{"compound": "CeCm4O10", "space_group": "I4/mmm", "method": "DFT (r2SCAN)", "colour CIELAB (L*)": 52, "colour CIELAB (a*)": -6, "colour CIELAB (b*)": 6, "colour CIELAB (C*)": 9}